Computed values

We ran r2SCAN+rVV10 on AuVP2Se6 (space group P1) and found that its unit cell volume is 234.7 Å³ and its number of formula units Z is 1.